Computed values

| crystal | symmetry | functional | result |
|---|---|---|---|
| SrCaAu₂P₂ | P3̄m1, trigonal | PET-MAD-S 1.6 (machine-learned potential) | unit-cell volume 132.1 Å³; number of atoms in the cell 6 |
| DyRh₂P₂ | P4/nmm, tetragonal | DFT (r2SCAN) | unit-cell volume 158.3 Å³; number of formula units Z 2; volume per atom 15.83 Å³ |